formula  theory  remark  effective work function [eV]
crystalline Mo3Ru/Al2O3 gate stack, with 7 interfacial O atoms per nm²  r²SCAN  a learned potential made the glass; this method failed its lab check  4.820
HfW on amorphous ZrO2  r²SCAN  a learned potential made the glass; this method failed a lab check: effective work function on HfO₂  3.693
crystalline VZrN2/HfO2 gate stack, with 2 interfacial O atoms per nm²  r²SCAN  a learned potential made the glass; this method failed its lab check  4.070
SrTl on amorphous HfO2  r²SCAN  a learned potential made the glass; this method failed a lab check: effective work function on HfO₂  3.324
crystalline ScTiN2 on amorphous Al2O3 with 2 O/nm² between them  r²SCAN  a learned potential made the glass; this method failed its lab check  4.113
largely disordered BaZr/ZrO2 gate stack  r²SCAN  a learned potential made the glass; this method failed its lab check  3.585
crystalline IrNi/Al2O3 gate stack, with 7 interfacial O atoms per nm²  r²SCAN  a learned potential made the glass; this method failed its lab check  6.272